Computed values

crystal; space group; functional; result
wurtzite InP; P63mc; PET-OMat-S+D3(BJ) (machine-learned potential); "unit cell volume 102.3 Å³; number of atoms in the cell 4; volume per atom 25.56 Å³"
Cs2ZnSnTe3Se; Cm; HSE; unit cell volume (16 atoms) 610.4 Å³